Computed values

Ca3Ta2O8 in C2/c by r²SCAN shifted to the HSE06 gap → direct absorption edge (α = 1 μm⁻¹) 5.97 eV, theoretical absorption onset relative to the band gap 0.10 eV, direct absorption edge (α = 10 μm⁻¹) 6.29 eV, direct absorption coefficient at 589 nm 0.00 per μm, maximum theoretical PV efficiency for a 0.5-micrometer-thick absorber (direct absorption only) 0.0 %
KZnBr3·2H2O in P21/c by r²SCAN shifted to the HSE06 gap → direct absorption edge (α = 1 μm⁻¹) 5.17 eV, theoretical absorption onset relative to the band gap 0.04 eV, direct absorption edge (α = 10 μm⁻¹) 5.89 eV, direct absorption coefficient at 589 nm 0.00 per μm, maximum theoretical PV efficiency for a 0.5-micrometer-thick absorber (direct absorption only) 0.0 %
Mg3CaBa2F12 in R-3m by r²SCAN shifted to the HSE06 gap → direct absorption edge (α = 1 μm⁻¹) 9.10 eV, theoretical absorption onset relative to the band gap 0.23 eV, direct absorption edge (α = 10 μm⁻¹) 9.63 eV, direct absorption coefficient at 589 nm 0.00 per μm, maximum theoretical PV efficiency for a 0.5-micrometer-thick absorber (direct absorption only) 0.0 %
Sr3Te4O11 in P-1 by r²SCAN shifted to the HSE06 gap → direct absorption edge (α = 1 μm⁻¹) 4.44 eV, theoretical absorption onset relative to the band gap 0.06 eV, direct absorption edge (α = 10 μm⁻¹) 4.85 eV, direct absorption coefficient at 589 nm 0.00 per μm, maximum theoretical PV efficiency for a 0.5-micrometer-thick absorber (direct absorption only) 0.0 %
NaAsBr4 in C2/c by r²SCAN+rVV10 shifted to the HSE06 gap → direct absorption edge (α = 1 μm⁻¹) 3.55 eV, theoretical absorption onset relative to the band gap 0.05 eV, direct absorption edge (α = 10 μm⁻¹) 3.70 eV, direct absorption coefficient at 589 nm 0.00 per μm, maximum theoretical PV efficiency for a 0.5-micrometer-thick absorber (direct absorption only) 1.0 %
magnesium aluminum oxide (MgAl2O4) in R3m by r²SCAN shifted to the HSE06 gap → direct absorption edge (α = 1 μm⁻¹) 6.80 eV, theoretical absorption onset relative to the band gap 0.14 eV, direct absorption edge (α = 10 μm⁻¹) 7.67 eV, direct absorption coefficient at 589 nm 0.00 per μm, maximum theoretical PV efficiency for a 0.5-micrometer-thick absorber (direct absorption only) 0.0 %
MgMn4Cr2O12 in C2 by r²SCAN+U+rVV10 shifted to the HSE06 gap → direct absorption edge (α = 1 μm⁻¹) 2.91 eV, theoretical absorption onset relative to the band gap 0.16 eV, direct absorption edge (α = 10 μm⁻¹) 3.04 eV, direct absorption coefficient at 589 nm 0.00 per μm, maximum theoretical PV efficiency for a 0.5-micrometer-thick absorber (direct absorption only) 5.3 %
AgMgScF6 in P-31c by r²SCAN shifted to the HSE06 gap → direct absorption edge (α = 1 μm⁻¹) 6.01 eV, theoretical absorption onset relative to the band gap 0.78 eV, direct absorption edge (α = 10 μm⁻¹) 6.44 eV, direct absorption coefficient at 589 nm 0.00 per μm, maximum theoretical PV efficiency for a 0.5-micrometer-thick absorber (direct absorption only) 0.0 %
aluminum thiophosphate (AlPS4) in P21/c by r²SCAN+rVV10 shifted to the HSE06 gap → direct absorption edge (α = 1 μm⁻¹) 3.98 eV, theoretical absorption onset relative to the band gap 0.55 eV, direct absorption edge (α = 10 μm⁻¹) 4.50 eV, direct absorption coefficient at 589 nm 0.00 per μm, maximum theoretical PV efficiency for a 0.5-micrometer-thick absorber (direct absorption only) 0.1 %
Na2Ca4ZrNbSi4O17F in P21 by r²SCAN shifted to the HSE06 gap → direct absorption edge (α = 1 μm⁻¹) 6.02 eV, theoretical absorption onset relative to the band gap 0.29 eV, direct absorption edge (α = 10 μm⁻¹) 6.37 eV, direct absorption coefficient at 589 nm 0.00 per μm, maximum theoretical PV efficiency for a 0.5-micrometer-thick absorber (direct absorption only) 0.0 %
C5H8NO8PSr2 in P-1 by r²SCAN+rVV10 shifted to the HSE06 gap → direct absorption edge (α = 1 μm⁻¹) 6.59 eV, theoretical absorption onset relative to the band gap 0.73 eV, direct absorption edge (α = 10 μm⁻¹) 7.29 eV, direct absorption coefficient at 589 nm 0.00 per μm, maximum theoretical PV efficiency for a 0.5-micrometer-thick absorber (direct absorption only) 0.0 %
GaNaSi3O8 in P-1 by r²SCAN shifted to the HSE06 gap → direct absorption edge (α = 1 μm⁻¹) 7.13 eV, theoretical absorption onset relative to the band gap 0.65 eV, direct absorption edge (α = 10 μm⁻¹) 7.99 eV, direct absorption coefficient at 589 nm 0.00 per μm, maximum theoretical PV efficiency for a 0.5-micrometer-thick absorber (direct absorption only) 0.0 %
SnIn2MgO6 in R3 by r²SCAN shifted to the HSE06 gap → direct absorption edge (α = 1 μm⁻¹) 3.84 eV, theoretical absorption onset relative to the band gap 0.39 eV, direct absorption edge (α = 10 μm⁻¹) 4.47 eV, direct absorption coefficient at 589 nm 0.00 per μm, maximum theoretical PV efficiency for a 0.5-micrometer-thick absorber (direct absorption only) 0.5 %
C11H12O5S in P-1 by r²SCAN+rVV10 shifted to the HSE06 gap → direct absorption edge (α = 1 μm⁻¹) 4.31 eV, theoretical absorption onset relative to the band gap 0.20 eV, direct absorption edge (α = 10 μm⁻¹) 4.70 eV, direct absorption coefficient at 589 nm 0.00 per μm, maximum theoretical PV efficiency for a 0.5-micrometer-thick absorber (direct absorption only) 0.0 %
MgRbBrCl2 in P4/mmm by r²SCAN+rVV10 shifted to the HSE06 gap → direct absorption edge (α = 1 μm⁻¹) 5.52 eV, theoretical absorption onset relative to the band gap 0.42 eV, direct absorption edge (α = 10 μm⁻¹) 7.00 eV, direct absorption coefficient at 589 nm 0.00 per μm, maximum theoretical PV efficiency for a 0.5-micrometer-thick absorber (direct absorption only) 0.0 %
TlRb5Cl6 in C2/m by r²SCAN+rVV10 shifted to the HSE06 gap → direct absorption edge (α = 1 μm⁻¹) 5.58 eV, theoretical absorption onset relative to the band gap 0.02 eV, direct absorption edge (α = 10 μm⁻¹) 5.75 eV, direct absorption coefficient at 589 nm 0.00 per μm, maximum theoretical PV efficiency for a 0.5-micrometer-thick absorber (direct absorption only) 0.0 %
Rh2Li2GeO6 in C2/m by r²SCAN shifted to the HSE06 gap → direct absorption edge (α = 1 μm⁻¹) 3.89 eV, theoretical absorption onset relative to the band gap 0.17 eV, direct absorption edge (α = 10 μm⁻¹) 4.05 eV, direct absorption coefficient at 589 nm 0.00 per μm, maximum theoretical PV efficiency for a 0.5-micrometer-thick absorber (direct absorption only) 0.1 %
LuHoCs2S4 in P-3m1 by r²SCAN+rVV10 shifted to the HSE06 gap (remark: 4f levels left out) → direct absorption edge (α = 1 μm⁻¹) 3.81 eV, theoretical absorption onset relative to the band gap 0.77 eV, direct absorption edge (α = 10 μm⁻¹) 3.95 eV, direct absorption coefficient at 589 nm 0.00 per μm, maximum theoretical PV efficiency for a 0.5-micrometer-thick absorber (direct absorption only) 0.2 %
PbCaI4 in C2/m by r²SCAN shifted to the HSE06 gap + spin-orbit coupling → direct absorption edge (α = 1 μm⁻¹) 2.78 eV, theoretical absorption onset relative to the band gap 0.11 eV, direct absorption edge (α = 10 μm⁻¹) 3.11 eV, direct absorption coefficient at 589 nm 0.00 per μm, maximum theoretical PV efficiency for a 0.5-micrometer-thick absorber (direct absorption only) 7.0 %
GdMoO4F in P21/c by r²SCAN shifted to the HSE06 gap → direct absorption edge (α = 1 μm⁻¹) 5.43 eV, theoretical absorption onset relative to the band gap 0.12 eV, direct absorption edge (α = 10 μm⁻¹) 5.49 eV, direct absorption coefficient at 589 nm 0.00 per μm, maximum theoretical PV efficiency for a 0.5-micrometer-thick absorber (direct absorption only) 0.0 %
Pb(HF)2(AsF6)2 in P-1 by r²SCAN shifted to the HSE06 gap + spin-orbit coupling → direct absorption edge (α = 1 μm⁻¹) 7.09 eV, theoretical absorption onset relative to the band gap 0.03 eV, direct absorption edge (α = 10 μm⁻¹) 7.09 eV, direct absorption coefficient at 589 nm 0.00 per μm, maximum theoretical PV efficiency for a 0.5-micrometer-thick absorber (direct absorption only) 0.0 %
Li3FeB2O6 in P-1 by r²SCAN+U shifted to the HSE06 gap → direct absorption edge (α = 1 μm⁻¹) 4.23 eV, theoretical absorption onset relative to the band gap 0.05 eV, direct absorption edge (α = 10 μm⁻¹) 4.59 eV, direct absorption coefficient at 589 nm 0.00 per μm, maximum theoretical PV efficiency for a 0.5-micrometer-thick absorber (direct absorption only) 0.0 %
C10H10AuClN2S2 in C2/c by r²SCAN+rVV10 shifted to the HSE06 gap → direct absorption edge (α = 1 μm⁻¹) 3.21 eV, theoretical absorption onset relative to the band gap 0.12 eV, direct absorption edge (α = 10 μm⁻¹) 3.23 eV, direct absorption coefficient at 589 nm 0.00 per μm, maximum theoretical PV efficiency for a 0.5-micrometer-thick absorber (direct absorption only) 2.6 %
MnRaO2Br in Cmcm by r²SCAN+U shifted to the HSE06 gap → direct absorption edge (α = 1 μm⁻¹) 5.04 eV, theoretical absorption onset relative to the band gap 0.44 eV, direct absorption edge (α = 10 μm⁻¹) 5.34 eV, direct absorption coefficient at 589 nm 0.00 per μm, maximum theoretical PV efficiency for a 0.5-micrometer-thick absorber (direct absorption only) 0.0 %
AcCeN2I in P21/m by r²SCAN+rVV10 shifted to the HSE06 gap → direct absorption edge (α = 1 μm⁻¹) 2.82 eV, theoretical absorption onset relative to the band gap 0.22 eV, direct absorption edge (α = 10 μm⁻¹) 3.01 eV, direct absorption coefficient at 589 nm 0.00 per μm, maximum theoretical PV efficiency for a 0.5-micrometer-thick absorber (direct absorption only) 6.5 %
KIO3 in R3c by r²SCAN shifted to the HSE06 gap → direct absorption edge (α = 1 μm⁻¹) 4.09 eV, theoretical absorption onset relative to the band gap 0.00 eV, direct absorption edge (α = 10 μm⁻¹) 4.51 eV, direct absorption coefficient at 589 nm 0.00 per μm, maximum theoretical PV efficiency for a 0.5-micrometer-thick absorber (direct absorption only) 0.0 %
MoTh3N6 in Cmc21 by r²SCAN shifted to the HSE06 gap → direct absorption edge (α = 1 μm⁻¹) 3.39 eV, theoretical absorption onset relative to the band gap 0.31 eV, direct absorption edge (α = 10 μm⁻¹) 3.58 eV, direct absorption coefficient at 589 nm 0.00 per μm, maximum theoretical PV efficiency for a 0.5-micrometer-thick absorber (direct absorption only) 1.7 %
W2EuNaO8 in I-4 by r²SCAN shifted to the HSE06 gap → direct absorption edge (α = 1 μm⁻¹) 3.17 eV, theoretical absorption onset relative to the band gap 0.05 eV, direct absorption edge (α = 10 μm⁻¹) 3.32 eV, direct absorption coefficient at 589 nm 0.00 per μm, maximum theoretical PV efficiency for a 0.5-micrometer-thick absorber (direct absorption only) 3.0 %
LiSGaF (GaSrLiF6) by r²SCAN shifted to the HSE06 gap → direct absorption edge (α = 1 μm⁻¹) 9.11 eV, theoretical absorption onset relative to the band gap 0.16 eV, direct absorption edge (α = 10 μm⁻¹) 9.53 eV, direct absorption coefficient at 589 nm 0.00 per μm, maximum theoretical PV efficiency for a 0.5-micrometer-thick absorber (direct absorption only) 0.0 %
InBr2F in Immm by r²SCAN+rVV10 shifted to the HSE06 gap → direct absorption edge (α = 1 μm⁻¹) 4.20 eV, theoretical absorption onset relative to the band gap 0.48 eV, direct absorption edge (α = 10 μm⁻¹) 4.64 eV, direct absorption coefficient at 589 nm 0.00 per μm, maximum theoretical PV efficiency for a 0.5-micrometer-thick absorber (direct absorption only) 0.0 %
Na8Si7O18 in R-3m by r²SCAN shifted to the HSE06 gap → direct absorption edge (α = 1 μm⁻¹) 6.71 eV, theoretical absorption onset relative to the band gap 0.21 eV, direct absorption edge (α = 10 μm⁻¹) 8.20 eV, direct absorption coefficient at 589 nm 0.00 per μm, maximum theoretical PV efficiency for a 0.5-micrometer-thick absorber (direct absorption only) 0.0 %
BaPbCl4 in P4/mmm by r²SCAN+rVV10 shifted to the HSE06 gap → direct absorption edge (α = 1 μm⁻¹) 4.82 eV, theoretical absorption onset relative to the band gap 0.59 eV, direct absorption edge (α = 10 μm⁻¹) 5.50 eV, direct absorption coefficient at 589 nm 0.00 per μm, maximum theoretical PV efficiency for a 0.5-micrometer-thick absorber (direct absorption only) 0.0 %